Q: What does DFT (r2SCAN) give for MgPd$_3$Au$_3$ [P6$_3$/m]?
A: The principal component of the electric field gradient at the magnesium site is 0.25 ×10²¹ V/m², the asymmetry parameter η of the Mg EFG tensor is 0.00, the Mg quadrupolar coupling magnitude is 1.21 MHz, the highest nuclear quadrupole resonance frequency of magnesium is 0.364 MHz and the principal component of the electric field gradient at the palladium site is 2.23 ×10²¹ V/m².